Calculated properties

TiCoBi [F-43m, #216] / r2SCAN shifted to the HSE06 gap / direct absorption coefficient at 589 nm 0.00 per μm / theoretical maximum power conversion efficiency of a 0.5 μm thick solar cell from direct absorption 8.4 %
SrCuAs, (11-20) film, about 8 Å thick (on the ordered crystal's own axes), with P for the outermost As / TM / electron affinity (EA) 2.86 eV
Sc3PtN [Pm-3m, #221] / r2SCAN meta-GGA / formation energy from the elements -1.41 eV per atom
YCuTeS [P21/c, #14], nitrogen at the tellurium position (N_Te) / r2SCAN with HSE06 band edges / (0/-) charge transition level above the VBM 0.01 eV / (0/-) charge transition level below the CBM 1.12 eV
Hf4Co7Si6 [Im-3m, #229] / r2SCAN meta-GGA (remark: metallic, and in good metals electrons carry most of the heat) / B/G 1.53 / longitudinal wave velocity 6.24 km/s / transverse acoustic velocity 3.69 km/s / mean sound velocity v_m 4.09 km/s / θ_Debye 516 K / κ_L,min 1.4 W/(m·K)
BeMgO2 [I-42d, #122] / HSE06 hybrid DFT / theoretical bandgap 6.53 eV
NaTaOCl4 [C2/m, #12], free-standing 2D crystal, 2-layer / optB88-vdW (remark: doubtful: the cells may differ in a second way, such as a distortion that only some of them made, so their differences needn't come from the stated change) / energy of cleavage 0.32 J/m2
Zr5FePb3 [P63/mcm, #193] / r2SCAN meta-GGA / 4d-projected electron count per Zr site in the occupied bands 3.1 / DOS-weighted average of E − E_F over occupied Zr 4d states -1.64 eV / 3d-projected electron count per Fe site in the occupied bands 6.7 / DOS-weighted average of E − E_F over occupied Fe 3d states -2.27 eV / 6s-projected electron count per Pb site in the occupied bands 1.5 / DOS-weighted average of E − E_F over occupied Pb 6s states -9.20 eV
AuBS2 [C2/c, #15] / r2SCAN with spin–orbit coupling / σ/τ (undoped, 900 K) 0.00084 ×10¹⁸ per Ω m s
Ba3Te2O9 [P63/mmc] / HSE06 hybrid DFT / theoretical bandgap 4.53 eV
NbS3 [P21/c, #14], interstitial hydrogen (H_i), Δμ at the growth limit of lowest defect ΔH_f / r2SCAN+rVV10 with HSE06 band edges / charge-state 0 formation energy (E_F at the VB maximum) 1.46 eV / charge-state -1 formation energy (E_F at the VB maximum) 2.24 eV
SrY2O4(001) (Pnma)/Ca4Bi2O(001) (I4/mmm) junction / r2SCAN+rVV10 with HSE06 band edges / valence band offset of SrY2O4 with respect to Ca4Bi2O -3.75 eV / conduction band offset of SrY2O4 with respect to Ca4Bi2O 0.63 eV
Cd2Mg2SSe3 [Amm2, #38] / GGA-PBEsol / B_0 52 GPa
La2PdSb2 [P63mc, #186] / r2SCAN+rVV10 / V/N 29.1 Å³ per atom
KTl4I5 [Immm, #71] / r2SCAN+rVV10 / K rms displacement from equilibrium along a, ⟨u_a²⟩^(1/2), at 298 K 0.179 Å / r.m.s. amplitude of vibration of potassium parallel to the b axis at 298 K 0.193 Å / square root of the c-axis mean-square displacement (MSD) of K at 298 K 0.189 Å / Tl rms displacement from equilibrium along a, ⟨u_a²⟩^(1/2), at 298 K 0.191 Å / r.m.s. amplitude of vibration of thallium parallel to the b axis at 298 K 0.200 Å / square root of the c-axis mean-square displacement (MSD) of Tl at 298 K 0.192 Å
Sr3Pd2Sb3 [Cmcm, #63] / r2SCAN+rVV10 / imaginary dielectric function ε_2 (interband only) at 3 eV 12 / imaginary dielectric function ε_2 (interband only) at 5 eV 6.7
C3I3N3 [R-3c, #167], P = 3 GPa / DD-r2SCANH / theoretical bandgap 3.98 eV
MgHf3Ru2 [P4/mmm, #123] / r2SCAN meta-GGA / B_0 136 GPa
Tl3PaSb3S8 [R-3m, #166] / r2SCAN+rVV10 / Fermi-level density of states 0.074 per eV per atom
Ca2GaSbO6 [P21/c, #14] / r2SCAN shifted to the HSE06 gap / static refractive index n(0) 1.92 / high-frequency relative permittivity 3.68 / n at 589 nm 1.95 / Δn (long-wavelength limit) 0.011 / refractive-index anisotropy at 589 nm 0.012 / V-number 39
double perovskite Ca3TeO6, neodymium at the calcium position (Nd_Ca), crystallographic site 4e, x/a = 0.23, y/b = 0.05, z/c = 0.74 / r2SCAN with HSE06 band edges / number of unpaired spins in the +1 charge state (4f electrons not counted) 0.00 / number of unpaired spins in the 0 charge state (4f electrons not counted) 1 / number of unpaired spins in the -1 charge state (4f electrons not counted) 0.00
Ba2B10O17 [P-1] / HSE06 hybrid DFT (remark: it relaxed far from the starting structure) / theoretical smallest direct band-gap energy E_g,dir 7.53 eV
BaSrPd4Sn4 [P-1] / DFT-LDA / density of states within about 0.4 eV of the Fermi energy 0.476 states/eV per atom
Tl5AsSe [P21/m, #11] / r2SCAN+rVV10 / formation energy from the elements -0.17 eV per atom
SnIrS [P21/c, #14], temp. 300 K / r2SCAN meta-GGA / cubic anharmonic force as a percentage of the harmonic force at classical thermal displacements 15 / four-phonon scattering as a percentage of all scattering of heat-carrying phonons 3 / coherences' conductivity κ_C as a percentage of total lattice thermal conductivity 1
LiWSbO6 [P312, #149] / r2SCAN meta-GGA / density ρ 6.15 g/cm^3 / energy above the convex hull of competing phases 153 meV atom⁻¹ / E_coh 5.15 eV per atom
γ′-TiCo3 / PBEsol+DMFT / theoretical bandgap 0.00 eV
SrPd8Cu4 [I4/mmm, #139] / r2SCAN meta-GGA / B_0 142 GPa
(111)-oriented GaVO4 surface [Cmcm, #63] / r2SCAN meta-GGA / surface formation energy 0.76 J/m2
Bi2O3 [P21/c, #14], magnesium at the bismuth position (Mg_Bi), Wyckoff 4e, fractional coordinates (0.07, 0.13, 0.16), defect formation energy minimized over allowed chemical potentials / r2SCAN with HSE06 band edges (remark: further charges may be stable) / E_form (E_F at midgap) 0.82 eV
C22H14Br2F4N6O2Zn [C2, #5] / r2SCAN+rVV10 / m_e* (DOS) 8.7 m0 / N_c at 300 K 6.5e+20 per cm³ / energy separation to the next conduction band 0.06 eV / effective mass of holes 13 m0 / effective hole mass for density of states calculations 12 m0 / effective density of states in the valence band at 300 K 1.1e+21 per cm³
KNa2Ag3P2 [R-3m, #166] / r2SCAN meta-GGA / principal EFG component V_zz at the K site -0.25 ×10²¹ V/m² / EFG asymmetry parameter η at the K site 0.00 / K quadrupolar coupling constant C_Q (absolute value) 0.370 MHz / max. NQR freq. (K) 0.185 MHz / principal EFG component V_zz at the Na site -0.194 ×10²¹ V/m² / EFG asymmetry parameter η at the Na site 0.00